Pb₃O₄ (space group Pbam), -0.5% equibiaxial strain in (001) by r²SCAN+rVV10 => directional harmonic mean hole mass ⟨1/mh*⟩⁻¹ 0.432 m_e, E_strain 0.276 meV atom⁻¹, mean in-plane stress σ∥ (positive = tensile) -0.551 GPa
In2Al2PSb3 (space group Pmm2) by TM => directional harmonic mean hole mass ⟨1/mh*⟩⁻¹ 0.146 m_e
C₂MgN₂Se₂ (space group P2₁/c) by r²SCAN+D3(BJ) => directional harmonic mean hole mass ⟨1/mh*⟩⁻¹ 1.372 m_e
Cu₂MgGeS₂Te₂ (space group C2) by r²SCAN => directional harmonic mean hole mass ⟨1/mh*⟩⁻¹ 0.396 m_e
PbMg₃SSe₃ (space group Pmm2) by PBEsol (remark: doubtful) => directional harmonic mean hole mass ⟨1/mh*⟩⁻¹ 0.559 m_e
CaInI₃ (space group R3m) by TASK => directional harmonic mean hole mass ⟨1/mh*⟩⁻¹ 1.323 m_e
LiHg2TlSeS3 (space group Cm) by PBEsol => directional harmonic mean hole mass ⟨1/mh*⟩⁻¹ 0.158 m_e, shear modulus (VRH average) 13.88 GPa, VRH-averaged elastic modulus E 37.60 GPa, max. Γ phonon freq. (computed cell) 371.0 cm^-1, ΔE_mix vs. I4̄2m LiHg₂TlS₄ and I4̄2m LiHg₂TlSe₄ 1.194 meV atom⁻¹, Poisson's ratio (Hill) 0.354
LiAl₂TaO₆ (space group R3̄) by PBEsol => directional harmonic mean hole mass ⟨1/mh*⟩⁻¹ 1.854 m_e
wakefieldite (YVO₄) by LDA+U => directional harmonic mean hole mass ⟨1/mh*⟩⁻¹ 4.088 m_e
CH3Br (space group Cmc21) by r²SCAN-L (remark: doubtful) => directional harmonic mean hole mass ⟨1/mh*⟩⁻¹ 2.994 m_e
Ca₄N₂ClI (space group R3̄m) by PBEsol => directional harmonic mean hole mass ⟨1/mh*⟩⁻¹ 0.565 m_e, shear modulus (VRH average) 38.98 GPa, VRH-averaged elastic modulus E 96.04 GPa, elastic stiffness constant C11 127.8 GPa, elastic stiffness constant C12 36.94 GPa
Mg₃Hg₃Se₂S₄ (space group Cm) by r²SCAN => directional harmonic mean hole mass ⟨1/mh*⟩⁻¹ 0.440 m_e
CdBe₃STe₃ (space group R3m) by r²SCAN => directional harmonic mean hole mass ⟨1/mh*⟩⁻¹ 0.364 m_e
θ-Al₂O₃ (space group C2/m), ε = +3.6% along [100], all other strain components zero by BEEF-vdW => directional harmonic mean hole mass ⟨1/mh*⟩⁻¹ 4.687 m_e, E_strain 9.522 meV atom⁻¹, uniaxial stress (tension positive) 8.911 GPa
ScO2 (space group C2/m), +2.4% biaxial strain in the (001) plane by HSE06 (remark: doubtful) => directional harmonic mean hole mass ⟨1/mh*⟩⁻¹ 1.563 m_e
Ca2PbS3 (space group P-3m1) by r²SCAN => directional harmonic mean hole mass ⟨1/mh*⟩⁻¹ 0.428 m_e